MgCdIn4O8 (space group F-43m) was studied in SevenNet-0 (machine-learned potential), where its cell volume equals 780.3 Å³ and its number of atoms in the cell equals 56. Cs2PdClBr3 (space group Amm2) was studied in vdW-DF3-opt1, where its cell volume (14 atoms) equals 534.2 Å³. Within r2SCAN meta-GGA, K5V4Mo7O31 (space group Amm2) is found to have a cell volume (Z = 2) of 1139 Å³ and a volume per atom of 12.12 Å³. Within DFT (PBE), SnGeSi2O8 (space group Cmmm) is found to have a cell volume of 228.7 Å³ and a number of atoms in the cell of 24. CoPd4Ni2Cu (space group P4mm) was studied in r2SCAN meta-GGA, where its cell volume (8 atoms) equals 104.4 Å³. Within HSE06 hybrid DFT, HfTi2Fe3IrRh2Ga3 (space group Cm) is found to have a cell volume of 324.1 Å³ and a number of atoms in the cell of 24. NbPt3 (space group P21/m) was studied in r2SCAN meta-GGA, where its cell volume equals 251.4 Å³ and its number of atoms in the cell equals 16. ScPtC (space group F-43m) was studied in r2SCAN meta-GGA, where its cell volume (Z = 4) equals 165.1 Å³. Lu5Si3 (space group P63/mcm) was studied in r2SCAN+rVV10, where its cell volume (16 atoms) equals 352.0 Å³. In8P6AsSb (space group Cm) was studied in GFN1-xTB (tight binding), where its cell volume equals 881.6 Å³, its number of atoms in the cell equals 32 and its volume per atom equals 27.55 Å³. Within DFT (PBEsol), Na4Mg2SeS3 (space group P1) is found to have a cell volume (20 atoms) of 506.1 Å³. Within PET-OMAD-S (machine-learned potential), Ga2AlPAs2 (space group P3m1) is found to have a cell volume of 131.4 Å³, a number of formula units Z of 1 and a volume per atom of 21.89 Å³. Sc2Se3 (space group P3m1) was studied in r2SCAN meta-GGA, where its cell volume equals 495.6 Å³ and its number of formula units Z equals 4. Within r2SCAN meta-GGA, PdPt2Ge4 (space group C2/m) is found to have a cell volume of 242.3 Å³ and a number of formula units Z of 2. Within r2SCANh, Zn5Si3P6Te2 (space group I-43m) is found to have a cell volume (Z = 4) of 1333 Å³. Within r2SCAN meta-GGA, Co2TiAl4 (space group Cm) is found to have a cell volume of 186.0 Å³, a number of atoms in the cell of 14 and a volume per atom of 13.29 Å³.